Mn3Ir in P63/mmc / SevenNet-l3i5 (machine-learned potential) / conventional cell volume: 94.15 Å³ / number of atoms in the cell: 8
tetragonal Sc5Mg2NiPd2 in #127 / r2SCAN meta-GGA / conventional cell volume: 407.4 Å³ / number of formula units Z: 2
K in Im-3m / MACE-MPA-0 (machine-learned potential) / cell volume V (2 atoms): 149.6 Å³ / volume per atom: 74.82 Å³
CuAu-ordered CuAlSe2 / PBEsol+D3 / unit cell volume (4 atoms): 83.36 Å³ / volume per atom: 20.84 Å³
tetragonal CoPdGeSi in #99 / MACE-MPA-0 (machine-learned potential) / unit cell volume (Z = 1): 54.10 Å³
monoclinic Ba2PtAg in #11 / r2SCAN meta-GGA / unit cell volume (Z = 2): 263.7 Å³
rhombohedral PbSn4S5 in #166 / BEEF-vdW / conventional cell volume (hexagonal axes): 785.3 Å³ / number of formula units Z: 3
RbAlO2 in Fd-3m / DFT (PBEsol) / unit cell volume: 520.5 Å³ / number of atoms in the cell: 32
c-In2O3 / PET-MAD-S 1.6 (machine-learned potential) / unit-cell volume: 1047 Å³ / number of formula units Z: 16
Ba3O2(O2) in P4/nmm / r2SCAN meta-GGA / unit cell volume (14 atoms): 272.2 Å³
Ni2Co3Ga in Cmmm / PET-OMat-S (machine-learned potential) / volume of the conventional unit cell (Z = 2): 135.8 Å³
rhombohedral Ta2V3Ga in #166 / r2SCAN meta-GGA / volume of the unit cell (hexagonal axes): 268.6 Å³ / number of formula units Z: 3
cubic BaPbSc4O8 in #216 / HSE06 hybrid DFT / unit-cell volume: 823.2 Å³ / number of formula units Z: 4
orthorhombic Ba2SmInTe5 in #36 / revPBE+D3 / unit-cell volume (36 atoms): 1268 Å³
cubic V4CoRu3 in #229 / PET-OMat-S (machine-learned potential) / volume of the unit cell: 212.5 Å³ / number of atoms in the cell: 16
orthorhombic SiAs2 / rev-vdW-DF2 / unit cell volume (24 atoms): 557.3 Å³
CuGaW2O8 in P2 / MACE-MPA-0 (machine-learned potential) / unit-cell volume (Z = 1): 136.9 Å³ / volume per atom: 11.41 Å³
monoclinic K2Na3SiP3 in #14 / LAK / unit cell volume: 832.7 Å³ / number of formula units Z: 4
orthorhombic ordered Hg0.5Cd0.5Se0.5Te0.5 in #17 / PET-OMat-S (machine-learned potential) / unit cell volume: 267.5 Å³ / number of atoms in the cell: 8
rock-salt SnSe in #225 / MACE-MPA-0 (machine-learned potential) / volume of the conventional unit cell: 221.0 Å³ / number of formula units Z: 4
Hg3Cd5S7Se in P3m1 / AM05 / cell volume V (16 atoms): 414.5 Å³
cubic Sr2TiGeO6 in #225 / DFT (PBEsol) / unit cell volume: 454.4 Å³ / number of formula units Z: 4
monoclinic P in #10 / vdW-DF-cx / unit cell volume (4 atoms): 74.68 Å³
triclinic ordered CuAl0.75Ga0.25Se0.5Te1.5 in #1 / MACE-MPA-0 (machine-learned potential) / cell volume (16 atoms): 429.4 Å³ / volume per atom: 26.84 Å³
Mo2RuCo in P4/mmm / DFT (PBEsol) / unit-cell volume: 53.78 Å³ / number of atoms in the cell: 4 / volume per atom: 13.45 Å³
monoclinic PtNi3Ge4 in #6 / PET-OMat-S (machine-learned potential) / unit cell volume (8 atoms): 116.1 Å³
orthorhombic WNbMo6 in #38 / PET-OMAD-S (machine-learned potential) / cell volume: 249.8 Å³ / number of formula units Z: 2
monoclinic Na3CrH6 in #12 / r2SCAN meta-GGA / unit cell volume: 222.2 Å³ / number of formula units Z: 2
tetragonal LaNi2BiSb in #129 / DFT (PBEsol) / volume of the unit cell (Z = 2): 205.9 Å³
hexagonal SiGe in #194 / DFT (PBE) / unit-cell volume: 73.68 Å³ / number of formula units Z: 2
rhombohedral ordered Mg0.5Hg0.5Te in #160 / HSEsol / volume of the unit cell (hexagonal axes, 12 atoms): 401.8 Å³ / volume per atom: 33.48 Å³
tetragonal YNi4P3 in #123 / r2SCAN meta-GGA / unit-cell volume (Z = 1): 104.6 Å³